First-principles data

tetragonal RuLaCa2Ba in P4/mmm was studied in r2SCAN, where its shear modulus equals 16.1 GPa, its Young's modulus equals 40.8 GPa, its Poisson ratio equals 0.26, its density equals 4.07 g/cm³, its hydrostatic bulk modulus equals 27.3 GPa and its universal anisotropy index equals 0.89.

Within r2SCAN, GeSi in P-3m1 is found to have a volume of 21.4 Å³ per atom.

tetragonal NiNbSi in P4/nmm was studied in BEEF-vdW, where its volume equals 13.8 Å³ per atom.

Within HSE06, Si-Al-O-N glass (cation ratio Si:Al = 61:39, N/(N+O) = 0.23) (remark: a learned potential made the glass) is found to have a computed gap with tail states of 4.720 eV.